Q: What does r²SCAN+rVV10 shifted to the HSE06 gap give for AsO2 (P-1, No. 2)?
A: The index of refraction at 36° to the b-axis for a wavelength of 589 nm is 1.88, the n(589 nm) at 33° from the a axis is 1.91 and the refractive index n for 589 nm light polarised at 21° to the c axis is 2.05.

Q: What does r²SCAN+rVV10 shifted to the HSE06 gap give for Cs2K2CdAs2 (R-3m)?
A: The refractive index perpendicular to the c axis at 589 nm is 2.67 and the refractive index at 589 nm for light polarized along c is 3.73.

Q: What does r²SCAN shifted to the HSE06 gap give for K3YIr2O9 (P63/mmc, No. 194)?
A: The refractive index perpendicular to the c axis at 589 nm is 2.67 and the refractive index at 589 nm for light polarized along c is 4.17.

Task: estimate the r²SCAN shifted to the HSE06 gap result for Na3Cr3USe8 (R-3m).
Answer: refractive index perpendicular to the c axis at 589 nm 3.36 and refractive index at 589 nm for light polarized along c 2.59

Q: What does r²SCAN+rVV10 shifted to the HSE06 gap give for In2SiF6 (Fmmm, No. 69)?
A: The refractive index for 589 nm light polarised parallel to the a-axis is 2.11, the n (E ∥ b, λ = 589 nm) is 1.84 and the refractive index at 589 nm for light polarized along c is 1.84.

Q: What does r²SCAN shifted to the HSE06 gap give for ZnTi(SO4)3 (R3c, No. 161)?
A: The refractive index perpendicular to the c axis at 589 nm is 1.78 and the refractive index at 589 nm for light polarized along c is 1.79.

Q: What does r²SCAN+rVV10 shifted to the HSE06 gap give for C15H14O7 (P21)?
A: The index of refraction at 589 nm approximately perpendicular to the bc-plane is 1.66, the refractive index n for 589 nm light polarised at 9° to the c axis is 1.67 and the n (E ∥ b, λ = 589 nm) is 1.72.

Q: What does r²SCAN+U shifted to the HSE06 gap give for NiP2O7 (P-1)?
A: The n(589 nm) at 53° from the a axis is 2.38, the refractive index n for 589 nm light polarised at 33° to the c axis is 2.89 and the n(589 nm) at 44° from the a axis is 3.45.

Q: What does r²SCAN+rVV10 shifted to the HSE06 gap give for HgPdCl6 (P-31c, No. 163)?
A: The refractive index perpendicular to the c axis at 589 nm is 2.54 and the refractive index at 589 nm for light polarized along c is 2.56.

Task: estimate the r²SCAN+rVV10 shifted to the HSE06 gap result for K2TcI4Br2 (C2/m).
Answer: n(589 nm) at 15° from the a axis 2.51, n (E ∥ b, λ = 589 nm) 2.80 and refractive index n for 589 nm light polarised at 59° to the c axis 3.08

Q: What does r²SCAN+rVV10 shifted to the HSE06 gap give for Sr14Sn3As12 (R3)?
A: The refractive index perpendicular to the c axis at 589 nm is 4.16 and the refractive index at 589 nm for light polarized along c is 3.47.

Task: estimate the r²SCAN+rVV10 shifted to the HSE06 gap result for RbPCl4 (C2/m, No. 12).
Answer: n(589 nm) at 21° from the a axis 1.68, n (E ∥ b, λ = 589 nm) 1.78 and refractive index n for 589 nm light polarised at 40° to the c axis 1.80

Q: What does r²SCAN+rVV10 shifted to the HSE06 gap give for C13H15NO5S (P-1, No. 2)?
A: The refractive index n for 589 nm light polarised at 18° to the c axis is 1.57, the index of refraction at 27° to the b-axis for a wavelength of 589 nm is 1.81 and the n(589 nm) at 30° from the a axis is 2.02.

Task: estimate the r²SCAN+rVV10 shifted to the HSE06 gap result for C14H14CuN4O8 (P-1, No. 2).
Answer: index of refraction at 589 nm for light polarized almost perpendicular to the ac-plane 1.60, n(589 nm) at 13° from the a axis 1.72 and refractive index n for 589 nm light polarised at 19° to the c axis 1.83